DFT results

Mg(SO3F)2·H2O (P2/c) by HSE06+D3 => volume of the unit cell 352.8 Å³, number of formula units Z 2, volume per atom 12.60 Å³
CuTe2Cl (P21/c) by PBE+D3(BJ) => volume of the unit cell 415.9 Å³, number of formula units Z 4
Heusler Co2FeGa by vdW-DF3-opt2 => volume of the conventional unit cell 182.9 Å³, number of atoms in the cell 16, volume per atom 11.43 Å³
Mg4Pt3AuGa2 (C2) by DFT-PBEsol => unit cell volume (Z = 2) 351.9 Å³
CaZnTeS (P3m1) by DFT-r2SCAN => unit-cell volume 119.1 Å³, number of atoms in the cell 4, volume per atom 29.78 Å³
Si (silicon) (Ia-3) by MACE-MPA-0 (machine-learned potential) => unit cell volume 294.4 Å³, number of atoms in the cell 16
monoclinic gallium(III) sulfide (Cc) by PET-OMAD-S (machine-learned potential) => cell volume (20 atoms) 426.6 Å³
Ni2Fe2Co3 (R3m) by DFT-r2SCAN => unit cell volume (hexagonal axes, Z = 3) 231.4 Å³
RhTe (rhodium monotelluride) (P-3m1) by DFT-PBEsol => unit cell volume 93.96 Å³, number of atoms in the cell 4, volume per atom 23.49 Å³
CaZnGe2N4 (I-4) by DFT-HSE06 => unit cell volume 199.5 Å³, number of atoms in the cell 16, volume per atom 12.47 Å³
BaCaAg2AsP (C2/m) by MACE-MPA-0 (machine-learned potential) => cell volume V 586.4 Å³, number of atoms in the cell 24
MnGeO4 (Cmmm) by r2SCAN+rVV10 => unit-cell volume (12 atoms) 110.9 Å³
AgCu2AsS4 (Pmn21) by DFT-HSE06 => unit-cell volume (Z = 2) 317.4 Å³
CdSnSSe (P4/mmm) by DFT-PBE => volume of the unit cell 96.63 Å³, number of formula units Z 1, volume per atom 24.16 Å³
VO(HPO4)·2H2O (P21/c) by r2SCAN+U+rVV10 => unit cell volume 501.8 Å³, number of atoms in the cell 56
In5Zn (Cmmm) by MACE-MPA-0 (machine-learned potential) (remark: doubtful: it relaxed to a cell whose proportions differ from the given one's by over 8%) => volume of the unit cell 304.1 Å³, number of formula units Z 2